First-principles data

Compound	Symmetry	Theory	Volume [Å³/atom]
Y6BiSb3Te2	C2/m	r²SCAN+rVV10	30
HfMoO4	I41/a	r²SCAN+U	10